First-principles data

r2SCAN predicts that AgB3O5 (Pna21) (at 300 K) has a cutoff frequency for 50% of the phonon heat transport in 100 nm grains of 232 cm⁻¹ and a cutoff frequency for 90% of the phonon heat transport in 100 nm grains of 578 cm⁻¹.
rVV10 gives neutral V_Te (site 2 of 5) in triclinic Hf2Pt3Se5Te5 (P1, No. 1) (30-atom cell, from the pure elements) a formation energy E_f of 1.73 eV.